Within PET-OMat-S (machine-learned potential), Sr₅CaCd₄ in P4/mmm (remark: without LO-TO splitting) is found to have a top optical phonon of 122 cm-1.
Within PET-OMat-S (machine-learned potential), WNiIrRh in I-4m2 (remark: without LO-TO splitting) is found to have a top optical phonon of 220 cm-1.
TiRhAgAl in I4̄m2 was studied in DFT (PBEsol) (remark: without LO-TO splitting), where its top optical phonon equals 321 cm-1.
C₅H₅N₃O in P1̄ (under 6 GPa pressure) was studied in rVV10 (remark: without LO-TO splitting), where its top optical phonon equals 3442 cm-1.